First-principles data

Calculations on cubic PbScBa6O2 in Fm-3m with vdW-DF yield a shear modulus (Hill average) of 14.49 GPa, a Young's modulus (Hill average) of 37.81 GPa, a highest zone-centre vibration of the computed cell of 236.3 cm⁻¹, an energy of mixing from Ba3ScO and Ba3PbO in the Pm-3m structure of 39.56 meV/atom, a Poisson's ratio (Hill average) of 0.304 and a longitudinal speed of sound in a polycrystal of 3.149 km/s.
With MACE-MPA-0 (machine-learned potential), we obtain for orthorhombic Hg7S3Te4 in Imm2 a shear modulus (Hill average) of 13.56 GPa, a Young's modulus (Hill average) of 36.13 GPa, a Poisson's ratio (Hill average) of 0.332, a longitudinal speed of sound in a polycrystal of 2.715 km/s, a transverse speed of sound in a polycrystal of 1.362 km/s and an elastic Debye temperature of 142.3 K.
Calculations on tetragonal GaCuPdPt in P4mm with PET-OMAD-S (machine-learned potential) yield a shear modulus (Hill average) of 56.96 GPa, a Young's modulus (Hill average) of 154.1 GPa, an elastic constant C11 of 254.7 GPa, an elastic constant C12 of 125.1 GPa, an elastic constant C13 of 153.8 GPa and an elastic constant C33 of 197.2 GPa.
Calculations on V3ZnCu in I4mm with PET-OMat-S (machine-learned potential) yield a shear modulus (Hill average) of 54.42 GPa, a Young's modulus (Hill average) of 145.3 GPa, an elastic constant C11 of 220.8 GPa, an elastic constant C12 of 122.1 GPa, an elastic constant C13 of 109.5 GPa and an elastic constant C33 of 202.1 GPa.
With PET-OMat-S (machine-learned potential), we obtain for tetragonal Ga2Co2Ir2MnHf in P-4m2 a shear modulus (Hill average) of 63.58 GPa, a Young's modulus (Hill average) of 171.4 GPa, an elastic constant C11 of 291.8 GPa, an elastic constant C12 of 90.37 GPa, an elastic constant C13 of 173.4 GPa and an elastic constant C33 of 240.3 GPa.
With MACE-MPA-0+D3(BJ) (machine-learned potential), we obtain for monoclinic Sc2Ge2O7 in C2/m (P = 9 GPa) a shear modulus (Hill average) of 50.98 GPa, a Young's modulus (Hill average) of 139.5 GPa, a Poisson's ratio (Hill average) of 0.368, a longitudinal speed of sound in a polycrystal of 7.460 km/s, a transverse speed of sound in a polycrystal of 3.410 km/s and an elastic Debye temperature of 500.4 K.
Calculations on orthorhombic Ti5Si in Cmmm with DFT-HSE06 yield a shear modulus (Hill average) of 78.89 GPa, a Young's modulus (Hill average) of 198.4 GPa, a Poisson's ratio (Hill average) of 0.257, a longitudinal speed of sound in a polycrystal of 7.238 km/s, a transverse speed of sound in a polycrystal of 4.137 km/s and an elastic Debye temperature of 542.5 K.
Calculations on CdHg2Zn2Se5 in R3m with DFT-PBEsol yield a shear modulus (Hill average) of 17.88 GPa, a Young's modulus (Hill average) of 48.41 GPa, an elastic constant C11 of 80.67 GPa, an elastic constant C12 of 40.78 GPa, an elastic constant C13 of 39.46 GPa and an elastic constant C33 of 97.68 GPa.
Calculations on Sr8AuN4 in R-3m with MACE-MPA-0 (machine-learned potential) yield a shear modulus (Hill average) of 17.26 GPa, a Young's modulus (Hill average) of 44.18 GPa, an elastic constant C11 of 73.32 GPa, an elastic constant C12 of 23.50 GPa, an elastic constant C13 of 14.89 GPa and an elastic constant C33 of 53.28 GPa.
With PET-OMat-S (machine-learned potential), we obtain for trigonal NiV6P in P3 a shear modulus (Hill average) of 96.37 GPa, a Young's modulus (Hill average) of 246.6 GPa, a highest zone-centre vibration of the computed cell of 327.7 cm⁻¹, an energy relative to the Pm-3 order of 5.456 meV/atom, a Poisson's ratio (Hill average) of 0.280 and a longitudinal speed of sound in a polycrystal of 6.940 km/s.
With PET-OMAD-S (machine-learned potential), we obtain for tetragonal W3Hf in P4/mmm a shear modulus (Hill average) of 74.04 GPa, a Young's modulus (Hill average) of 200.6 GPa, an elastic constant C11 of 330.4 GPa, an elastic constant C12 of 181.8 GPa, an elastic constant C13 of 180.9 GPa and an elastic constant C33 of 325.8 GPa.
With PET-OMat-S (machine-learned potential), we obtain for orthorhombic InTl4P3S3 in Pmm2 a shear modulus (Hill average) of 13.40 GPa, a Young's modulus (Hill average) of 34.56 GPa, a highest zone-centre vibration of the computed cell of 309.8 cm⁻¹, an energy of mixing from In5P3S3 and Tl5P3S3 in the Pmm2 structure of 12.07 meV/atom, a Poisson's ratio (Hill average) of 0.290 and a longitudinal speed of sound in a polycrystal of 2.804 km/s.
With PET-OMat-S (machine-learned potential), we obtain for cubic IrHfLiSi in F-43m a shear modulus (Hill average) of 76.40 GPa, a Young's modulus (Hill average) of 198.2 GPa, an elastic constant C11 of 233.3 GPa, an elastic constant C12 of 127.6 GPa, an elastic constant C44 of 97.83 GPa and a Poisson's ratio (Hill average) of 0.297.
Calculations on trigonal Bi2Ga2Au5Cu in P3m1 with PET-OMat-S (machine-learned potential) yield a shear modulus (Hill average) of 9.26 GPa, a Young's modulus (Hill average) of 26.40 GPa, an elastic constant C11 of 89.99 GPa, an elastic constant C12 of 70.96 GPa, an elastic constant C13 of 38.26 GPa and an elastic constant C33 of 76.70 GPa.
With PET-OMat-S (machine-learned potential), we obtain for hexagonal Al3CoTi2 in P6_3/mmc a shear modulus (Hill average) of 86.82 GPa, a Young's modulus (Hill average) of 211.3 GPa, an elastic constant C11 of 227.6 GPa, an elastic constant C12 of 57.40 GPa, an elastic constant C13 of 80.97 GPa and an elastic constant C33 of 227.7 GPa.
With PET-OMAD-S (machine-learned potential), we obtain for orthorhombic SnCdCu2Se4 in Ama2 a shear modulus (Hill average) of 15.05 GPa, a Young's modulus (Hill average) of 41.40 GPa, a highest zone-centre vibration of the computed cell of 222.3 cm⁻¹, an energy relative to the I-4 order of 56.24 meV/atom, a Poisson's ratio (Hill average) of 0.376 and a longitudinal speed of sound in a polycrystal of 3.604 km/s.
Calculations on monoclinic Mo3NbW4 in Cm with SevenNet-l3i5 (machine-learned potential) yield a shear modulus (Hill average) of 68.41 GPa, a Young's modulus (Hill average) of 189.4 GPa, a highest zone-centre vibration of the computed cell of 217.0 cm⁻¹, an energy of mixing from WMo and WNb in the P21/m structure of 4.504 meV/atom, a Poisson's ratio (Hill average) of 0.384 and a longitudinal speed of sound in a polycrystal of 5.051 km/s.
With MACE-MPA-0 (machine-learned potential), we obtain for tetragonal CuPdLa2 in P4/mmm a shear modulus (Hill average) of 15.62 GPa, a Young's modulus (Hill average) of 42.66 GPa, an elastic constant C11 of 78.03 GPa, an elastic constant C12 of 43.57 GPa, an elastic constant C13 of 39.26 GPa and an elastic constant C33 of 74.90 GPa.
With DFT-r2SCAN, we obtain for monoclinic Cd2SeO in Cm a shear modulus (Hill average) of 11.99 GPa, a Young's modulus (Hill average) of 33.74 GPa, a highest zone-centre vibration of the computed cell of 426.1 cm⁻¹, a Poisson's ratio (Hill average) of 0.407, a longitudinal speed of sound in a polycrystal of 3.467 km/s and a transverse speed of sound in a polycrystal of 1.375 km/s.
With PET-OMat-S+D3(BJ) (machine-learned potential), we obtain for BaSe3 in C2/m a shear modulus (Hill average) of 21.18 GPa, a Young's modulus (Hill average) of 54.08 GPa, an energy relative to the P-421m structure of 13.96 meV/atom, a Poisson's ratio (Hill average) of 0.277, a longitudinal speed of sound in a polycrystal of 3.569 km/s and a transverse speed of sound in a polycrystal of 1.983 km/s.
With PET-MAD-S 1.6 (machine-learned potential), we obtain for Ta7Nb in I4/mmm a shear modulus (Hill average) of 31.98 GPa, a Young's modulus (Hill average) of 88.74 GPa, an elastic constant C11 of 181.1 GPa, an elastic constant C12 of 93.89 GPa, an elastic constant C13 of 118.6 GPa and an elastic constant C33 of 158.3 GPa.
Calculations on monoclinic AlKSe2O8 in C2/m with DFT-PBEsol yield a shear modulus (Hill average) of 23.58 GPa, a Young's modulus (Hill average) of 58.01 GPa, a Poisson's ratio (Hill average) of 0.230, a longitudinal speed of sound in a polycrystal of 4.454 km/s and a transverse speed of sound in a polycrystal of 2.637 km/s.
Calculations on orthorhombic Cu4Pd8Sc3Y in Immm with SevenNet-l3i5 (machine-learned potential) yield a shear modulus (Hill average) of 35.54 GPa, a Young's modulus (Hill average) of 97.38 GPa, a highest zone-centre vibration of the computed cell of 209.5 cm⁻¹, an energy of mixing from ScPd2Cu and YPd2Cu in the I4/mmm structure of 1.511 meV/atom, a Poisson's ratio (Hill average) of 0.370 and a longitudinal speed of sound in a polycrystal of 4.481 km/s.
Calculations on trigonal Ta2SrO6 in P-31m with DFT-r2SCAN yield a shear modulus (Hill average) of 47.32 GPa, a Young's modulus (Hill average) of 123.5 GPa, an elastic constant C11 of 252.8 GPa, an elastic constant C12 of 131.0 GPa and an elastic constant C13 of 55.99 GPa.